Calculated properties

We ran r2SCAN+rVV10 on Mo(110) (Im-3m)/CaSb2O6(11-20) (P-31m) and found that its shortest distance across is 2.02 Å and its interface dipole is -0.166 eV.

We ran r2SCAN+rVV10 on Ta2GaC(0001) (P6_3/mmc)/CaI2(0001) (P-3m1) and found that its shortest distance across is 2.98 Å and its interface dipole is 1.49 eV.